Simulation summary

- (10-12) RbHg(NO3)Br2 surface (space group #194), atoms: as cut: r2SCAN+rVV10 surface ionization potential (semilocal DFT) 7.04 eV, CBM depth below vacuum (semi-local functional) 3.68 eV
- (100) Cs8Pb7SnO12 surface (space group #11): r²SCAN surface ionization potential (semilocal DFT) 3.23 eV, CBM depth below vacuum (semi-local functional) 0.61 eV
- WO3 (space group Pnma), (010) surface: r2SCAN+rVV10 surface ionization potential (semilocal DFT) 9.01 eV, CBM depth below vacuum (semi-local functional) 7.32 eV [lab value: WO3 (P21/c): surface electron affinity = 6.4 eV]